formula, theory, DOS within ~0.4 eV of EF [states/eV per atom]
iridium, TPSS, 0.970